crystal  space group  method  result
NaLiZnTe2  P3m1  r²SCAN+rVV10  unit cell volume (5 atoms) 128.6 Å³
K2TeI6  R-3  DFT-LDA  unit cell volume (hexagonal axes, Z = 3) 1045 Å³